Computed values

| formula | symmetry | system | functional | remark | result |
|---|---|---|---|---|---|
| rhombohedral KErTe2(10-14)/cubic Si(110) interface | - | - | r²SCAN+rVV10 | - | work of separation W_sep 0.798 J/m2; minimum interfacial distance 2.61 Å; dipole-induced potential shift at the interface -1.62 eV |
| TaVO5 | P21/c | O vacancy, site 4e at 0.01 0.52 0.26 | r²SCAN with HSE06 band edges | further charges may be stable | PL band width W(300 K) for hole capture by the +1 state 0.76 eV |